r2SCAN+rVV10 gives LaPTe (space group Pnma) a mean Bader charge (La) of 1.67 e, a mean Bader charge (P) of -0.60 e and a mean Bader charge (Te) of -1.08 e.

r2SCAN+U gives Li3MnO4 (space group Pmn2_1) a mean Bader charge (Li) of 0.90 e, a mean Bader charge (Mn) of 1.99 e and a mean Bader charge (O) of -1.17 e.

r2SCAN predicts that Pd5Se4 (space group P21/c) has a mean Bader charge (Pd) of 0.14 e and a mean Bader charge (Se) of -0.17 e.

r2SCAN predicts that Sr6Mg5In (space group Cmmm) has a mean Bader charge (Sr) of 1.17 e, a mean Bader charge (Mg) of -1.02 e and a mean Bader charge (In) of -1.91 e.

r2SCAN gives La2NiIrGa (space group P4/nmm) a mean Bader charge (La) of 1.41 e, a mean Bader charge (Ni) of -0.55 e, a mean Bader charge (Ir) of -1.73 e and a mean Bader charge (Ga) of -0.54 e.

r2SCAN gives MgCuSi (space group P4/nmm) a mean Bader charge (Mg) of 1.61 e, a mean Bader charge (Cu) of -0.42 e and a mean Bader charge (Si) of -1.18 e.

r2SCAN gives CsRu2As2 (space group I4/mmm) a mean Bader charge (Cs) of 0.75 e, a mean Bader charge (Ru) of -0.05 e and a mean Bader charge (As) of -0.32 e.

r2SCAN+rVV10 gives La5BiSb4 (space group Immm) a mean Bader charge (La) of 1.59 e, a mean Bader charge (Bi) of -1.52 e and a mean Bader charge (Sb) of -1.61 e.

r2SCAN+rVV10 predicts that Ba3InP (space group C2/m) has a mean Bader charge (Ba) of 1.15 e, a mean Bader charge (In) of -1.57 e and a mean Bader charge (P) of -1.88 e.

r2SCAN predicts that V2Ni3Si (space group R-3m) has a mean Bader charge (V) of 1.03 e, a mean Bader charge (Ni) of -0.70 e and a mean Bader charge (Si) of 0.02 e.

r2SCAN+rVV10 predicts that USnS4 (space group C2/m) has a mean Bader charge (U) of 2.14 e, a mean Bader charge (Sn) of 1.19 e and a mean Bader charge (S) of -0.83 e.

r2SCAN gives Ni2Pt6B (space group Fm-3m) a mean Bader charge (Ni) of 0.59 e, a mean Bader charge (Pt) of -0.30 e and a mean Bader charge (B) of 0.59 e.